AlGe in Cm / r2SCAN / unscreened plasma energy of free electrons 6.15 eV / least unscreened plasma energy over polarisations 2.20 eV / lowest plasmon 15.45 eV / sunlight absorbed by an opaque piece 43 % / width of hyperbolic range 0.63 eV